Simulation summary

We ran SevenNet-0 (machine-learned potential) on PdNi5 (P-62m) and found that its unit-cell volume (Z = 1) is 69.70 Å³.

We ran r2SCAN+SOC on cubic BiTe (Fm-3m) and found that its unit cell volume is 278.9 Å³ and its number of formula units Z is 4.

When Ag4SiGeO6 (Cm) is calculated with PBEsol, the conventional cell volume is 323.4 Å³ and the number of formula units Z is 2.

When orthorhombic CaO₂Zn (Cmcm) is calculated with PBEsol, the cell volume is 195.2 Å³ and the number of formula units Z is 4.

When orthorhombic In₃Nb₅ (Cmmm) is calculated with HSE12s, the unit cell volume (16 atoms) is 302.9 Å³.

When keutschite (AgAsCu₂S₄) is calculated with PBEsol, the unit cell volume (Z = 2) is 303.2 Å³.

We ran HSE06 on rhombohedral F₆InSb (R-3) (remark: doubtful: it relaxed to a cell whose proportions differ from the given one's by over 8%) and found that its conventional cell volume (hexagonal axes) is 452.9 Å³, its number of formula units Z is 3 and its volume per atom is 18.87 Å³.

When rutile-type O₂Si is calculated with PBEsol, the cell volume (Z = 2) is 46.92 Å³ and the volume per atom is 7.819 Å³.

When orthorhombic O₃TiZn (Pnma) is calculated with OFR2, the conventional cell volume (20 atoms) is 197.9 Å³ and the volume per atom is 9.893 Å³.

When monoclinic ClF₇Ti₂ (C2/c) is calculated with r²SCAN, the unit cell volume (80 atoms) is 1595 Å³ and the volume per atom is 19.94 Å³.

When cubic Cr₃Sn (Pm-3n) is calculated with PET-OMat-S (machine-learned potential), the volume of the conventional unit cell (8 atoms) is 108.7 Å³.

We ran PBEsol on orthorhombic CoTi (Pnma) and found that its unit cell volume is 102.2 Å³, its number of formula units Z is 4 and its volume per atom is 12.77 Å³.